DFT results

We ran DFT (r2SCAN) on Cd6 O8 Ti1 (Fm3̄m) and found that its cell volume V is 804.6 Å³ and its number of formula units Z is 4.

We ran PET-OMAD-S (machine-learned potential) on Nb1 W3 (P4/mmm) and found that its volume of the unit cell (4 atoms) is 64.39 Å³.

We ran DFT (r2SCAN) on Ba1 Ge4 Na2 (I4̄2m) and found that its volume of the conventional unit cell is 392.7 Å³, its number of formula units Z is 2 and its volume per atom is 28.05 Å³.

When Co5 Ni1 Si6 (C2/m) is calculated with DFT (PBEsol), the unit-cell volume is 251.5 Å³ and the number of atoms in the cell is 24.

We ran r²SCAN+D3(BJ) on TeO2 (P42/mnm) and found that its volume of the conventional unit cell (6 atoms) is 85.81 Å³.

When Bi1 Ge1 Se5 Sr2 (Cmc2₁) is calculated with r²SCAN+rVV10, the cell volume V is 997.9 Å³ and the number of formula units Z is 4.

When Al2 N1 P1 (P1) is calculated with DFT (r2SCAN), the volume of the conventional unit cell is 117.3 Å³ and the number of formula units Z is 2.

When B2 N1 P1 (Pmn2₁) is calculated with DFT (LDA), the cell volume is 67.21 Å³ and the number of atoms in the cell is 8.

We ran DFT (r2SCAN) on Sn2BO3Cl (P321) and found that its unit cell volume (Z = 1) is 127.1 Å³.

When Ag5 S4 Ti1 (P2₁/c) is calculated with r²SCAN+rVV10, the unit cell volume is 769.2 Å³, the number of formula units Z is 4 and the volume per atom is 19.23 Å³.

When GaNbS2 (P-6m2) is calculated with DFT (r2SCAN), the unit cell volume (Z = 1) is 74.04 Å³.

We ran DFT (r2SCAN) on Zr8Te (P-6m2) and found that its unit cell volume (Z = 1) is 207.3 Å³.

When La3AsO6 (R-3) is calculated with SCAN+rVV10, the cell volume (hexagonal axes, 60 atoms) is 990.7 Å³.

When Br1 Cl1 F2 Pb2 (P4/nmm) is calculated with r²SCAN+rVV10, the volume of the unit cell is 251.9 Å³ and the number of formula units Z is 2.

We ran HSE06+D3 on Nb2 O13 Se2 Te1 (C2) and found that its volume of the unit cell (Z = 4) is 1006 Å³ and its volume per atom is 13.97 Å³.

When PtGeSe (Pca21) is calculated with r²SCAN+rVV10, the cell volume V is 220.4 Å³ and the number of formula units Z is 4.

When In2 Ni1 (Fm3̄m) is calculated with HISS, the conventional cell volume (Z = 4) is 231.0 Å³ and the volume per atom is 19.25 Å³.

We ran SCAN+rVV10 on Mg6 O3 S1 Se2 (P1) and found that its unit cell volume (12 atoms) is 204.3 Å³ and its volume per atom is 17.02 Å³.

We ran DFT (r2SCAN) on K2 Te3 Zr1 (P2₁/c) and found that its unit cell volume (Z = 4) is 889.4 Å³.

When ordered Sc₀.₇₅Al₀.₂₅N (C2/m) is calculated with PET-OMat-S (machine-learned potential), the unit cell volume is 173.2 Å³, the number of atoms in the cell is 16 and the volume per atom is 10.82 Å³.

When Lu2 S3 (R3̄) is calculated with r²SCAN+D3(BJ)-ATM+SOC, the unit cell volume (hexagonal axes) is 724.5 Å³, the number of formula units Z is 6 and the volume per atom is 24.15 Å³.

When 6H-SiC (P6₃mc) is calculated with DFT (PBE), the conventional cell volume (12 atoms) is 126.0 Å³ and the volume per atom is 10.50 Å³.

We ran SevenNet-0 (machine-learned potential) on F12 Li1 Na1 P2 (R3̄m) and found that its unit cell volume (hexagonal axes) is 662.4 Å³ and its number of formula units Z is 3.

We ran DFT (r2SCAN) on Be1 Cu2 Mg2 Si1 (Cmcm) and found that its cell volume (Z = 4) is 321.8 Å³.

We ran DFT (r2SCAN) on Ga4 Rh2 Ru1 (I4/mmm) and found that its volume of the unit cell (14 atoms) is 208.5 Å³.

We ran rev-vdW-DF2 on SeOI2 (Pmmn) and found that its volume of the unit cell (8 atoms) is 238.6 Å³.

When Cr1 Ir3 (Pm3̄m) is calculated with DFT (r2SCAN), the unit cell volume is 55.41 Å³, the number of atoms in the cell is 4 and the volume per atom is 13.85 Å³.

We ran PET-OMat-S (machine-learned potential) on Ba2 Mn1 O6 Zr1 (P4/mmm) (remark: not the ground state) and found that its cell volume V is 139.1 Å³ and its number of atoms in the cell is 10.

When P2 S1 Si2 (Cmc2₁) is calculated with HSEsol, the unit cell volume is 392.0 Å³ and the number of atoms in the cell is 20.

We ran DFT (r2SCAN) on Pd4 Se1 (P4̄2₁c) and found that its unit cell volume is 158.7 Å³, its number of formula units Z is 2 and its volume per atom is 15.87 Å³.

We ran DFT (PBEsol) on Hf1 In1 Mg2 (P4/mmm) and found that its cell volume V (4 atoms) is 82.54 Å³.

We ran SevenNet-0 (machine-learned potential) on In1 Nb1 O4 (P2₁2₁2) and found that its volume of the conventional unit cell (12 atoms) is 151.8 Å³.